GGA-PBEsol predicts that CoNiSe$_3$ [Cmc2$_1$, orthorhombic] has a cell volume V (20 atoms) of 320.3 Å³.

GGA-PBEsol predicts that B$_2$Ge$_2$Mg [Pnnm, orthorhombic] has a cell volume V (10 atoms) of 149.8 Å³ and a volume per atom of 14.98 Å³.

r²SCAN gives PoYb [Fm-3m, cubic] a cell volume V of 270.0 Å³ and a number of atoms in the cell of 8.

HSE gives AlInO$_8$Ta$_2$ [Cm, monoclinic] a cell volume V of 312.4 Å³ and a number of formula units Z of 2.

r2SCAN+rVV10 gives beta-PtTi a cell volume V (2 atoms) of 31.41 Å³.

HSEsol predicts that La$_6$O$_6$Se$_3$Te$_2$Zn$_2$ [I-4m2, tetragonal] has a cell volume V of 805.6 Å³ and a number of formula units Z of 2.

SevenNet-l3i5 (machine-learned potential) gives GaSr$_3$ [Fm-3m, cubic] a cell volume V of 599.2 Å³ and a number of atoms in the cell of 16.

GGA-PBEsol gives cubic strontium hafnium oxide a cell volume V of 69.66 Å³, a number of atoms in the cell of 5 and a volume per atom of 13.93 Å³.

GGA-PBEsol predicts that L12 ScAl3 [Pm-3m] has a cell volume V of 67.30 Å³ and a number of atoms in the cell of 4.

GGA-PBEsol predicts that Sc2YN3 [P-3m1] has a cell volume V of 73.04 Å³ and a number of atoms in the cell of 6.

GGA-PBEsol gives GaLuNi$_4$ [F-43m, cubic] a cell volume V (Z = 4) of 310.0 Å³.

r²SCAN predicts that HfO$_2$ (hafnium(IV) oxide) [C2/m, monoclinic] has a cell volume V of 343.6 Å³, a number of formula units Z of 8 and a volume per atom of 14.32 Å³.